First-principles data

ZnIr2Mg3Si2 in P3m1 was studied in r2SCAN, where its DOS at E_F with SOC equals 0.18 per eV per atom and its cohesive energy with SOC equals 4.18 eV/atom. Within r2SCAN, BiPd2La5 in I4/mcm is found to have a DOS at E_F with SOC of 0.92 per eV per atom. Pb3NiZr5 in P63/mcm was studied in r2SCAN, where its DOS at E_F with SOC equals 0.84 per eV per atom. Y3SbS2 in P-3m1 was studied in r2SCAN, where its DOS at E_F with SOC equals 0.34 per eV per atom. Within r2SCAN, Sn2ZnPd4Ca in R-3m is found to have a DOS at E_F with SOC of 0.38 per eV per atom. Ga8Zn2Au in C2/m was studied in r2SCAN, where its DOS at E_F with SOC equals 0.28 per eV per atom. GaCu4Pt5 in P4/mmm was studied in r2SCAN, where its DOS at E_F with SOC equals 0.49 per eV per atom. Ce2Ru2Sn in Cmmm was studied in r2SCAN, where its DOS at E_F with SOC equals 0.70 per eV per atom. BiScRuO6 in P-31c was studied in r2SCAN, where its DOS at E_F with SOC equals 0.12 per eV per atom. Sc2TeSe in P-6m2 was studied in r2SCAN, where its DOS at E_F with SOC equals 0.59 per eV per atom. Within r2SCAN, ZrNiPt2 in P4/mmm is found to have a DOS at E_F with SOC of 0.15 per eV per atom and a cohesive energy with SOC of 6.01 eV/atom. PtRh4V in Cmmm was studied in r2SCAN, where its DOS at E_F with SOC equals 0.71 per eV per atom and its cohesive energy with SOC equals 5.46 eV/atom. WV3 in Fm-3m was studied in r2SCAN, where its DOS at E_F with SOC equals 1.19 per eV per atom and its cohesive energy with SOC equals 5.41 eV/atom.